Computed values

When CaMg₅(CO₃)(PO₄)₃(OH) in P1̄, #2 is calculated with r2SCAN+rVV10, the H quadrupolar coupling magnitude is 0.281 MHz, the highest H NQR frequency is 0.212 MHz, the carbon electric field gradient (V_zz) is 3.23 ×10²¹ V/m² and the asymmetry parameter of the electric field gradient at C is 0.06.
When Ba3MnUS6 in R-3c is calculated with r2SCAN+rVV10, the Mn quadrupolar coupling magnitude is 10.0 MHz, the highest Mn NQR frequency is 3.00 MHz, the sulfur electric field gradient (V_zz) is 1.04 ×10²¹ V/m², the asymmetry parameter of the electric field gradient at S is 0.66, the S quadrupolar coupling magnitude is 1.75 MHz and the highest S NQR frequency is 0.933 MHz.
When Zr₂Zn₂In in Cmmm, #65 is calculated with r²SCAN, the Zn quadrupolar coupling magnitude is 8.75 MHz, the highest Zn NQR frequency is 2.34 MHz, the indium electric field gradient (V_zz) is 10.3 ×10²¹ V/m², the asymmetry parameter of the electric field gradient at In is 0.72, the In quadrupolar coupling magnitude is 193 MHz and the highest In NQR frequency is 30.8 MHz.
We ran r²SCAN on Sc₈NiGa₂ in C2/m, #12 and found that its Ga quadrupolar coupling magnitude is 16.8 MHz and its highest Ga NQR frequency is 8.55 MHz.
When Cu₂AuZn in P4/mmm, #123 is calculated with r²SCAN, the Zn quadrupolar coupling magnitude is 3.53 MHz and the highest Zn NQR frequency is 1.06 MHz.
We ran r²SCAN on SrAs₂O₆ in P6₃/mcm, #193 and found that its As quadrupolar coupling magnitude is 7.59 MHz, its highest As NQR frequency is 3.80 MHz, its oxygen electric field gradient (V_zz) is -11.0 ×10²¹ V/m², its asymmetry parameter of the electric field gradient at O is 0.94, its O quadrupolar coupling magnitude is 6.80 MHz and its highest O NQR frequency is 1.82 MHz.
When Ba₂CaC₆O₆N₆ in R3̄, #148 is calculated with r²SCAN, the O quadrupolar coupling magnitude is 7.49 MHz, the highest O NQR frequency is 2.00 MHz, the nitrogen electric field gradient (V_zz) is -5.54 ×10²¹ V/m², the asymmetry parameter of the electric field gradient at N is 0.87, the N quadrupolar coupling magnitude is 2.74 MHz and the highest N NQR frequency is 2.64 MHz.
We ran r²SCAN on La₂Au₄ZnBi in P3̄m1, #164 and found that its Zn quadrupolar coupling magnitude is 28.2 MHz, its highest Zn NQR frequency is 8.47 MHz, its bismuth electric field gradient (V_zz) is -26.4 ×10²¹ V/m², its asymmetry parameter of the electric field gradient at Bi is 0.00, its Bi quadrupolar coupling magnitude is 270 MHz and its highest Bi NQR frequency is 45.0 MHz.
When Ba₂Zn₄InSi₃ in P4̄m2, #115 is calculated with r²SCAN, the In quadrupolar coupling magnitude is 344 MHz and the highest In NQR frequency is 57.3 MHz.
When Sc₂GaC MAX phase is calculated with r²SCAN, the Ga quadrupolar coupling magnitude is 83.9 MHz, the highest Ga NQR frequency is 41.9 MHz, the carbon electric field gradient (V_zz) is 0.51 ×10²¹ V/m² and the asymmetry parameter of the electric field gradient at C is 0.00.
We ran r2SCAN+U+rVV10 on K₂LiMnBr₅ in Cmc2₁, #36 and found that its Mn quadrupolar coupling magnitude is 6.35 MHz and its highest Mn NQR frequency is 1.75 MHz.
We ran r²SCAN on SrIn₂(P₂O₇)₂ in C2/c, #15 and found that its In quadrupolar coupling magnitude is 70.5 MHz and its highest In NQR frequency is 11.7 MHz.